Sn2S3Se in P1 by r2SCAN+D3(BJ) -> volume of the unit cell 144.6 Å³, number of formula units Z 1
AgNa3K4Cl8 in R-3m by r2SCAN+rVV10 -> cell volume V (hexagonal axes, Z = 3) 1221 Å³
CuSrF4 in Pnma by r2SCAN+rVV10 -> cell volume (Z = 4) 326.9 Å³, volume per atom 13.62 Å³
InAu in Pm-3m by OFR2 -> conventional cell volume (2 atoms) 40.53 Å³
Fe2O5As in C2/c by HSE06 -> cell volume V 385.0 Å³, number of formula units Z 4
CdSrFr2At6 in I4/m by r2SCAN+rVV10 -> cell volume V (20 atoms) 983.6 Å³
NaLiTa2S6 in R32 by PBEsol -> cell volume V (hexagonal axes) 593.4 Å³, number of atoms in the cell 30, volume per atom 19.78 Å³
Ga2AlInO6 in Cm by MACE-MPA-0+D3(BJ) (machine-learned potential) -> cell volume V 224.2 Å³, number of atoms in the cell 20